Calculations on MoFe4Ni (space group #216) with r2SCAN meta-GGA yield a D(EF) of 0.79 per eV per atom.
With r2SCAN meta-GGA, we obtain for Ba4Ir (space group #43) a D(EF) of 0.56 per eV per atom.